Computed values

[r2SCAN] Cd3 Hg1 S3 Te1 in R3m, No. 160: unit cell volume (hexagonal axes) = 667.0 Å³, number of formula units Z = 3, volume per atom = 27.79 Å³
[BEEF-vdW] Ba2 Cd1 Pt2 Zn1 in C2/m, No. 12: volume of the unit cell = 689.0 Å³, number of formula units Z = 4
[r2SCAN+rVV10] As3 Nb1 Ni2 in P3̄m1, No. 164: unit cell volume = 181.0 Å³, number of formula units Z = 2
[r2SCAN] Fe3 Ir8 in C2/m, No. 12 (remark: doubtful): volume of the conventional unit cell (Z = 2) = 302.2 Å³, volume per atom = 13.74 Å³
[OFR2] Al2 As1 Ga2 N3 in Pm, No. 6: volume of the conventional unit cell = 105.9 Å³, number of atoms in the cell = 8
[PBE] 2H-SiC: cell volume = 42.00 Å³, number of formula units Z = 2, volume per atom = 10.50 Å³
[PBEsol] Ir3Rh2 in I4/mmm: cell volume V (Z = 2) = 138.3 Å³
[PBEsol] Cu1 Ni1 O2 in C2/m, No. 12 (remark: doubtful: it relaxed to a cell whose proportions differ from the given one's by over 8%): volume of the unit cell = 81.02 Å³, number of atoms in the cell = 8
[HSE06+D3] Pb1 Se2 Ta1 in P6̄m2, No. 187: cell volume (Z = 1) = 91.76 Å³
[PET-OMat-S (machine-learned potential)] SrPdZnAl2 in I4mm: volume of the unit cell = 207.8 Å³, number of atoms in the cell = 10
[r2SCAN] beta-LiAl in Fd-3m: conventional cell volume = 255.2 Å³, number of atoms in the cell = 16
[r2SCAN] Ga1 Pd4 Pt2 in P1, No. 1: unit cell volume = 208.3 Å³, number of atoms in the cell = 14
[r2SCAN] Cr23C6-type Ni₂₃B₆: unit cell volume = 1104 Å³, number of atoms in the cell = 116, volume per atom = 9.520 Å³
[PET-OMAD-S (machine-learned potential)] ordered W₀.₅Mo₀.₅ in Cmmm, No. 65: volume of the conventional unit cell = 62.12 Å³, number of atoms in the cell = 4
[r2SCAN] Cu₁₃CrGe₃S₁₆ colusite: unit-cell volume = 1159 Å³, number of formula units Z = 2, volume per atom = 17.56 Å³
[r2SCAN] F6 Ga1 K3 in Fm3̄m, No. 225: unit-cell volume = 657.6 Å³, number of atoms in the cell = 40, volume per atom = 16.44 Å³
[r2SCAN] Zr5OsIr2 in Amm2: unit-cell volume = 617.9 Å³, number of atoms in the cell = 32
[r2SCAN+rVV10] In1 Li1 Se3 Si1 Te1 in P1, No. 1: unit cell volume (Z = 1) = 195.7 Å³
[PBEsol] Au1 Co1 Cu1 Sn1 in P3m1, No. 156: conventional cell volume (4 atoms) = 66.34 Å³
[MACE-MPA-0 (machine-learned potential)] Er1 O4 Ta1 in I4̄m2, No. 119: unit-cell volume = 177.8 Å³, number of formula units Z = 2
[PET-OMat-S (machine-learned potential)] In1 Mg5 Rh4 in P4/mmm, No. 123: conventional cell volume (10 atoms) = 166.6 Å³
[PBEsol] As1 P1 Zr1 in Pmc2₁, No. 26: conventional cell volume (Z = 4) = 209.7 Å³
[r2SCAN+rVV10] RbFeSeBr2 in Pbcm: unit cell volume (20 atoms) = 638.4 Å³
[SevenNet-0 (machine-learned potential)] Al3 Ga1 Pd2 Sc3 in P6̄, No. 174: conventional cell volume (Z = 1) = 162.3 Å³